DFT results

Calculations on CuBiTe2 [R3m] (temperature: 300, bands: hse06) with Boltzmann transport at a constant relaxation time (r2SCAN's bands fitted to HSE06's, with spin-orbit coupling) yield an undoped Seebeck coefficient at 300 K of -60 uV/K.